At the DFT-HSE06 level, YSO (Cmce) shows a calculated band gap of 2.17 eV.